Within Boltzmann equation in PET-MAD, on a structure that the potential relaxed and DFT didn't, MgV2O6 (space group C2/m) (temperature: 300) is found to have a proportion of lattice thermal conductivity due to interband phonon tunnelling at 300 K (Boltzmann transport, machine-learned interatomic potential) of 12.53 %, a four-phonon scattering rate normalized to the total rate for heat-carrying phonons at 300 K (BTE with MLP force constants) of 9.7 %, a phonon mean free path at 50% cumulative lattice thermal conductivity at 300 K (BTE, machine-learning potential) of 4.7 nm, a 300 K lattice thermal conductivity (LTC) along a from the Peierls–Boltzmann equation using a machine-learned potential of 4.03 W/mK, a lattice contribution to the thermal conductivity along b at 300 K (Boltzmann transport, ML interatomic potential) of 6.10 W/mK and a c-axis κ_lat at 300 K from Boltzmann transport with a machine-learned force field of 3.75 W/mK.